{"formula": "ZnCN2 (zinc cyanamide)", "sg": "#122", "case": "Zn 2p core level, reference: zinc, in space group 194", "xc": "r²SCAN", "binding energy below the valence band edge [eV]": 1020.51, "BE shift [eV]": -1.29, "initial-state core-level shift [eV]": -3.19, "final-state contribution to the CLS [eV]": 1.90}
{"formula": "tetradymite-type Sb2Te2Se", "case": "Te 3d5/2 core level", "xc": "HSE06", "binding energy below the valence band edge [eV]": 569.53}
{"formula": "SiB3 (silicon triboride)", "sg": "#74", "case": "B 1s core level, reference: ZrB2, in space group 191", "xc": "r²SCAN", "binding energy below the valence band edge [eV]": 186.60, "BE shift [eV]": -1.30, "initial-state core-level shift [eV]": -1.74, "final-state contribution to the CLS [eV]": 0.44}
{"formula": "alpha-lithium oxide", "case": "O 1s core level, reference: IrO2, in space group 136", "xc": "r²SCAN", "binding energy below the valence band edge [eV]": 528.03, "BE shift [eV]": -1.97, "initial-state core-level shift [eV]": -4.48, "final-state contribution to the CLS [eV]": 2.51}
{"formula": "Al2SbAs", "sg": "#115", "case": "Sb 3d5/2 core level", "xc": "HSE06", "binding energy below the valence band edge [eV]": 524.39}
{"formula": "Pb4ZrTi3O12 (PZT 25/75)", "sg": "#107", "case": "Ti 2p3/2 core level", "xc": "HSE06", "binding energy below the valence band edge [eV]": 455.83}
{"formula": "Ba2BiCoO6", "sg": "#139", "case": "Ba 3d5/2 core level", "xc": "r2SCAN+U", "binding energy below the valence band edge [eV]": 776.95}
{"formula": "Ba4In2Te2S5", "sg": "P4/mbm", "case": "S 2p3/2 core level", "xc": "HSE06", "binding energy below the valence band edge [eV]": 159.60}
{"formula": "A-site-ordered perovskite SrCu3Sn4O12", "case": "Sr 3d5/2 core level", "xc": "HSE06", "binding energy below the valence band edge [eV]": 129.47}
{"formula": "Mg2ZnO3", "sg": "#164", "case": "O 1s core level, reference: IrO2, in space group 136", "xc": "r²SCAN", "binding energy below the valence band edge [eV]": 528.46, "BE shift [eV]": -1.54, "initial-state core-level shift [eV]": -3.60, "final-state contribution to the CLS [eV]": 2.07}
{"formula": "Hf3SiO8", "sg": "#121", "case": "Si 2p core level, reference: silicon, in space group 227", "xc": "r²SCAN", "binding energy below the valence band edge [eV]": 99.57, "BE shift [eV]": 0.78, "initial-state core-level shift [eV]": -1.05, "final-state contribution to the CLS [eV]": 1.83}
{"formula": "orthorhombic YVO3", "case": "O 1s core level", "xc": "r2SCAN+U", "binding energy below the valence band edge [eV]": 529.87}
{"formula": "CdInPS", "sg": "#160", "case": "P 2p3/2 core level", "xc": "HSE06", "binding energy below the valence band edge [eV]": 127.50}
{"formula": "melilite-type barium magnesium disilicate", "case": "Ba 3d core level, reference: barium, in space group 229", "xc": "r²SCAN", "binding energy below the valence band edge [eV]": 777.77, "BE shift [eV]": -2.73, "initial-state core-level shift [eV]": -5.08, "final-state contribution to the CLS [eV]": 2.35}
{"formula": "gamma-Y2Si2O7", "sg": "P21/c", "case": "O 1s core level, reference: IrO2, in space group 136", "xc": "r²SCAN", "binding energy below the valence band edge [eV]": 528.59, "BE shift [eV]": -1.41, "initial-state core-level shift [eV]": -3.97, "final-state contribution to the CLS [eV]": 2.55}
{"formula": "pyrochlore yttrium dititanate", "sg": "#227", "case": "Y 3d core level, reference: yttrium, in space group 194", "xc": "r²SCAN", "binding energy below the valence band edge [eV]": 155.36, "BE shift [eV]": -0.44, "initial-state core-level shift [eV]": -2.63, "final-state contribution to the CLS [eV]": 2.20}
{"formula": "YScO3 (yttrium scandate)", "sg": "#73", "case": "Sc 2p core level, reference: scandium, in space group 194", "xc": "r²SCAN", "binding energy below the valence band edge [eV]": 398.69, "BE shift [eV]": 0.39, "initial-state core-level shift [eV]": -2.25, "final-state contribution to the CLS [eV]": 2.64}
{"formula": "α-chromia", "case": "Cr 2p3/2 core level", "xc": "HSE06", "binding energy below the valence band edge [eV]": 573.00}
{"formula": "CuAu-ordered GaAlAs2", "sg": "P-4m2", "case": "Al 2p core level, reference: aluminium, in space group 225", "xc": "r²SCAN", "binding energy below the valence band edge [eV]": 72.75, "BE shift [eV]": 0.05, "initial-state core-level shift [eV]": -0.55, "final-state contribution to the CLS [eV]": 0.60}